First-principles data

r2SCAN and HSE06 predicts that NpO2(IO3) [Pna21] has a static k value of 8.2.